Crystal & Symmetry & System & Functional & Remark & Result \\
\hline
trigonal Al$_2$PAs & #156 & biaxially strained by +2.4% in the (0001) plane, cell otherwise fixed & PET-OMAD-S (machine-learned potential) & - & lowest optical phonon at the zone centre (negative if imaginary) 85.23 cm⁻¹ \\
orthorhombic Ga$_5$Ti$_3$ & #47 & - & HSE & - & lowest optical phonon at the zone centre (negative if imaginary) 111.1 cm⁻¹ \\
hexagonal lead telluride (PbTe) & #194 & - & GGA-PBEsol & doubtful: differences from other cells or methods may come from unequal k-meshes, smearings or other settings & lowest optical phonon at the zone centre (negative if imaginary) 33.67 cm⁻¹ \\
Ag2ZnGeTe4 & I-4 & +2.4% shear strain between [100] and [001] & r²SCAN & - & lowest optical phonon at the zone centre (negative if imaginary) 27.52 cm⁻¹ \\
CdGaSbTe & R3m & +1.5% biaxial strain in the (0001) plane & r²SCAN & - & lowest optical phonon at the zone centre (negative if imaginary) 36.12 cm⁻¹ \\
cubic perovskite rubidium magnesium chloride & - & +0.5% (110) biaxial strain & WC & - & lowest optical phonon at the zone centre (negative if imaginary) 58.32 cm⁻¹ \\
monoclinic CdGe$_2$Cl$_6$ & #12 & - & r2SCAN+rVV10 & - & lowest optical phonon at the zone centre (negative if imaginary) -70.58 cm⁻¹ \\
tetragonal ZnPt$_2$Rh & #123 & - & GGA-PBEsol & - & lowest optical phonon at the zone centre (negative if imaginary) 110.9 cm⁻¹; resistivity from phonons at 300 K (in the basal plane) 9.289 μΩ cm; resistivity from phonons at 300 K (along c) 11.06 μΩ cm; electron-phonon coupling constant λ 0.335; electrons' mean free path at 300 K 8.176 nm \\
cubic PbRhTiLi & #216 & under 10 GPa & GGA-PBEsol & - & lowest optical phonon at the zone centre (negative if imaginary) 186.6 cm⁻¹; mean electronic relative permittivity 21.55; long-wavelength refractive index (mean over directions) 4.642; birefringence (extraordinary less ordinary index) 0.000 \\
4H-germanium & - & - & SG4 & - & lowest optical phonon at the zone centre (negative if imaginary) 38.01 cm⁻¹ \\
cubic ZnCuRhAu & #216 & - & PET-OMat-S (machine-learned potential) & - & lowest optical phonon at the zone centre (negative if imaginary) 125.5 cm⁻¹ \\
CdI2-type silicon disulfide & - & under 3 GPa & r2SCAN+D3(BJ) & - & lowest optical phonon at the zone centre (negative if imaginary) 253.5 cm⁻¹; mean lattice thermal conductivity at 300 K 32.04 W/(m K); lattice thermal conductivity across the c axis at 300 K 44.04 W/(m K); lattice thermal conductivity along the c axis at 300 K 8.029 W/(m K); mean lattice thermal conductivity at 300 K with a single isotope of each element 32.69 W/(m K) \\
tetragonal ZnHg$_3$Te$_4$ & #121 & - & PET-MAD-S 1.6 (machine-learned potential) & - & lowest optical phonon at the zone centre (negative if imaginary) 26.86 cm⁻¹ \\
trigonal Ta$_4$Ti$_2$CN$_5$ & #156 & - & PET-OMat-S (machine-learned potential) & - & lowest optical phonon at the zone centre (negative if imaginary) 56.03 cm⁻¹ \\
orthorhombic Be$_4$Te$_3$Se & #38 & +1% (010) biaxial strain & HSE & - & lowest optical phonon at the zone centre (negative if imaginary) 32.37 cm⁻¹ \\
WVS3Se & P3m1 & - & rVV10 & - & lowest optical phonon at the zone centre (negative if imaginary) 27.71 cm⁻¹ \\
RuAu3 & Pm-3m & - & GGA-PBEsol & - & lowest optical phonon at the zone centre (negative if imaginary) 90.39 cm⁻¹; electron-phonon coupling constant λ 0.450; electrons' mean free path at 300 K 3.298 nm \\
ZnTeO4 & P2/c & on the lattice of ZnWO4 & r²SCAN & - & lowest optical phonon at the zone centre (negative if imaginary) 128.7 cm⁻¹ \\
Na2TiCrS4 & P2/m & - & HSE & - & lowest optical phonon at the zone centre (negative if imaginary) -238.7 cm⁻¹ \\
CuIn2 & Fm-3m & - & GGA-PBEsol & - & lowest optical phonon at the zone centre (negative if imaginary) 124.1 cm⁻¹ \\
rhombohedral Al$_3$B$_2$As$_5$ & #160 & -2.4% (10$\bar{1}$0) biaxial strain & HSE & - & lowest optical phonon at the zone centre (negative if imaginary) 49.21 cm⁻¹ \\
CaAg2Se2 & P-3m1 & - & GGA-PBEsol & - & lowest optical phonon at the zone centre (negative if imaginary) 65.12 cm⁻¹ \\
trigonal Ba$_3$Se$_2$Te & #164 & - & r²SCAN & - & lowest optical phonon at the zone centre (negative if imaginary) 57.16 cm⁻¹; mean lattice thermal conductivity at 300 K 4.644 W/(m K); lattice thermal conductivity across the c axis at 300 K 4.489 W/(m K); lattice thermal conductivity along the c axis at 300 K 4.953 W/(m K); mean lattice thermal conductivity at 300 K with a single isotope of each element 4.731 W/(m K) \\
ZrSn3SSe7 & P3m1 & - & optB88-vdW & - & lowest optical phonon at the zone centre (negative if imaginary) 15.18 cm⁻¹ \\
tetragonal LaIrGe$_2$Sn & #107 & - & rev-vdW-DF2 & - & lowest optical phonon at the zone centre (negative if imaginary) 66.29 cm⁻¹ \\
rhombohedral TlBa$_2$IO$_6$ & #146 & keeping the Sr$_2$TlIO$_6$ lattice & r²SCAN & - & lowest optical phonon at the zone centre (negative if imaginary) -79.33 cm⁻¹; mean electronic relative permittivity 4.500; long-wavelength refractive index (mean over directions) 2.121 \\
cubic SrBaGe & #216 & - & vdW-DF2 & - & lowest optical phonon at the zone centre (negative if imaginary) 93.06 cm⁻¹ \\
rhombohedral LuLi$_2$O$_6$I & #148 & under 8 GPa & GGA-PBEsol & - & lowest optical phonon at the zone centre (negative if imaginary) 133.6 cm⁻¹; mean electronic relative permittivity 3.869; long-wavelength refractive index (mean over directions) 1.967; birefringence (extraordinary less ordinary index) 0.033 \\
tetragonal Mn$_2$V & #139 & - & HSE12+SOC & - & lowest optical phonon at the zone centre (negative if imaginary) 214.3 cm⁻¹ \\
orthorhombic AgPdRhTa & #47 & - & HSE & - & lowest optical phonon at the zone centre (negative if imaginary) 78.93 cm⁻¹ \\
orthorhombic Au$_5$Pt & #65 & - & EAM (force field) & - & lowest optical phonon at the zone centre (negative if imaginary) 78.70 cm⁻¹ \\
ZrAgNi4 & F-43m & - & r²SCAN & - & lowest optical phonon at the zone centre (negative if imaginary) 140.4 cm⁻¹ \\